| formula | symmetry | case | functional | remark | result |
|---|---|---|---|---|---|
| half-Heusler ZrPtSn | - | - | r²SCAN | - | ΔEf -1.15 eV atom⁻¹ |
| C10H12Co2N2O10 (010) surface | P21/c, No. 14 | top layer a half-occupied layer of H, then a half-occupied layer of CN, a half-occupied layer of CH, a half-occupied layer of CH, H, a half-occupied layer of CN, H, C, O, O, a half-occupied layer of H and C | r2SCAN+rVV10 | - | surface energy σ 0.21 J/m^2 |
| AcInSe3 | C2/m | - | r2SCAN+rVV10 | - | occupation n_4p per Se atom 4.6; occupied Se 4p band center relative to the valence band maximum -1.95 eV |
| Sr2CuZn4Ge3 | P-4m2 | - | r²SCAN | - | modulus of elasticity 80.5 GPa; negative ratio of transverse to axial strain 0.30; ρ 6.11 g/cm^3; bulk modulus 67.0 GPa; ratio of bulk to shear moduli (K/G) 2.17; longitudinal speed of sound 4.21 km s⁻¹ |
| NaCa2BiO5 | Immm | - | PBEsol | - | ΔEf -1.91 eV atom⁻¹ |
| Sn2B2O5 | P1 | - | r²SCAN | - | ferroelectric switching barrier (upper bound) 263 meV atom⁻¹; upper bound on the polar well depth 43.9 meV atom⁻¹; upper bound on the ideal switching field 157 MV/cm; excess energy of the non-polar reference phase over the polar crystal 43.9 meV atom⁻¹ |
| Na2UTeO7 | Ama2, No. 40 | - | r²SCAN | - | calculated lowest direct bandgap 2.25 eV; calculated Eg (with SOC) 2.00 eV |
| Mg3Cu2Zn2P4 | P-3m1 | holes | HSE06 + SOC | - | Seebeck coefficient at 600 K and a carrier concentration of 1e+18 cm⁻³ 3 μV K⁻¹; Seebeck coefficient at 600 K and a carrier concentration of 1e+19 cm⁻³ 66 μV K⁻¹; Seebeck coefficient at 600 K and a carrier concentration of 1e+20 cm⁻³ 143 μV K⁻¹ |
| FeCo4Ni (11-20) surface | P3m1, No. 156 | thickness t = 4.9 Å | PET-OMat-S (machine-learned potential) | - | surface energy σ 2.48 J/m^2 |
| TlCuZrS3 | Cmcm, No. 63 | - | r²SCAN | - | energy separation between the two highest valence bands 0.17 eV |
| cubic Fe(100) contact to cubic MgS(100) | - | - | r2SCAN+rVV10 with HSE06 band edges | this method failed a lab check: a barrier's change between two metals on one substrate | φBn 0.715 eV; φBp 3.12 eV |
| AgGe2BO6 | C2/c, No. 15 | positive charge carriers (holes) | r2SCAN + SOC | The holes are so heavy that they may hop rather than move in bands, which the calculation assumes | Seebeck coefficient at 300 K and a carrier concentration of 1e+18 cm⁻³ 812 μV K⁻¹; Seebeck coefficient at 300 K and a carrier concentration of 1e+19 cm⁻³ 614 μV K⁻¹; Seebeck coefficient at 300 K and a carrier concentration of 1e+20 cm⁻³ 415 μV K⁻¹; Seebeck coefficient at 300 K and a carrier concentration of 1e+21 cm⁻³ 214 μV K⁻¹ |
| IrSbAs | P21/c | - | PBEsol | - | atomic volume 19.6 Å^3/atom |
| BaCl2·H2O | Pnma, No. 62 | vacant chlorine site, 4c lattice site at (0.4, 0.25, 0.38) in reduced coordinates | DD-RSH-CAM | - | E(+/0) - E_VBM 6.62 eV; E_CBM - E(+/0) 2.01 eV; E(0/-) - E_VBM 7.43 eV; E_CBM - E(0/-) 1.19 eV |
| Li3AsSe4 | Pmn21, No. 31 | - | HSE06 | - | calculated E_gap 2.36 eV |
| Co6ZnGaSn4 | P6/mmm, No. 191 | same cell size and shape as Co6ZnGaGe4 | r²SCAN | - | net magnetization 0.25 μB per atom |
| SnBF4 | P21/c, No. 14 | - | r²SCAN | elastically unstable | elastic stiffness constant C11 47.4 GPa; elastic stiffness constant C12 13.9 GPa; elastic stiffness constant C13 27.8 GPa; elastic stiffness constant C22 40.5 GPa; elastic stiffness constant C23 24.9 GPa; elastic stiffness constant C33 45.9 GPa |
| Sc3ZrO6 | P21/m, No. 11 | - | r²SCAN | - | average Sc vibrational frequency ωav 284 cm⁻¹; average Zr vibrational frequency ωav 197 cm⁻¹; average O vibrational frequency ωav 432 cm⁻¹ |
| ZrMn2C2 | P-3m1 | - | r²SCAN | - | bulk elastic modulus 229 GPa |
| BiScS3 | P21/m, No. 11 | substitutional nitrogen impurity at the sulfur site, Wyckoff position 2e (0.52, 0.25, 0.36), at the chemical potential limit most favorable to the defect | r2SCAN+rVV10 with HSE06 band edges | - | formation energy with the Fermi level at midgap 2.05 eV |
| Zr6TiNb | I4/mmm, No. 139 | - | r²SCAN | - | average Zr Bader charge 0.19 e; average Ti Bader charge 0.19 e; average Nb Bader charge -1.31 e |
| Ba2HFBr2 | P-4m2, No. 115 | - | r²SCAN | - | mh* (harmonic average over directions) 1.936 mₑ |
| amorphous ZnO-In2O3-SnO2-Ga2O3 (18.6 mol% SnO2, 16.1 mol% In2O3 and 8.1 mol% Ga2O3, balance ZnO) | - | - | r2SCAN+rVV10 | a learned potential made the glass | mass density 6.24 g/cm^3 |
| Ba2InO3Cl | P4/nmm, No. 129 | at 300 kelvin | r²SCAN | - | percentage ratio of third-order to harmonic forces under classical thermal sampling 18; four-phonon share of heat-carrying phonon scattering in per cent 16; coherence contribution to lattice thermal conductivity in percent 13 |